Calculations on Nb$_{2}$Fe$_{2}$In [P4/mbm] with PBEsol+DMFT yield a maximum PM-phase persistent d-shell moment of 0.341 Bohr magnetons, a highest instantaneous on-site magnetic moment of the d electrons of 1.780 Bohr magnetons and a quasiparticle mass enhancement factor m*/m$_{b}$ of 1.386.
With PBEsol+DMFT, we obtain for CrCo4Rh2Pd [P-4m2] (on the lattice of CrIr4Rh2Pd) a maximum PM-phase persistent d-shell moment of 2.483 Bohr magnetons and a highest instantaneous on-site magnetic moment of the d electrons of 3.161 Bohr magnetons.
Calculations on Ca$_{2}$RuPtO$_{6}$ [C2/m] with PBEsol+DMFT yield a maximum PM-phase persistent d-shell moment of 1.675 Bohr magnetons and a highest instantaneous on-site magnetic moment of the d electrons of 2.050 Bohr magnetons.
Calculations on HfTiGe [Ima2] with PBEsol+DMFT yield a maximum PM-phase persistent d-shell moment of 0.098 Bohr magnetons, a highest instantaneous on-site magnetic moment of the d electrons of 1.630 Bohr magnetons and a quasiparticle mass enhancement factor m*/m$_{b}$ of 1.108.
With PBEsol+DMFT, we obtain for Ta3Nb2CrC6 [P3m1] (-4.5% uniaxial strain along [1-100], other dimensions held) a maximum PM-phase persistent d-shell moment of 1.100 Bohr magnetons, a highest instantaneous on-site magnetic moment of the d electrons of 2.125 Bohr magnetons and a quasiparticle mass enhancement factor m*/m$_{b}$ of 1.996.
With PBEsol+DMFT, we obtain for MnPd$_{4}$Cu$_{4}$ [I4/mmm] a maximum PM-phase persistent d-shell moment of 3.906 Bohr magnetons and a highest instantaneous on-site magnetic moment of the d electrons of 4.003 Bohr magnetons.
Calculations on perovskite strontium ferrate(IV) (+4.5% strain applied along the [001] axis) with PBEsol+DMFT yield a maximum PM-phase persistent d-shell moment of 3.726 Bohr magnetons and a highest instantaneous on-site magnetic moment of the d electrons of 3.890 Bohr magnetons.
With PBEsol+DMFT, we obtain for a neutral Ni monovacancy (site 3 of 3) in Ni$_{5}$O$_{8}$ [C2/m] (26-atom simulation cell) (remark: not the ground state) a maximum PM-phase persistent d-shell moment of 1.697 Bohr magnetons and a highest instantaneous on-site magnetic moment of the d electrons of 1.817 Bohr magnetons.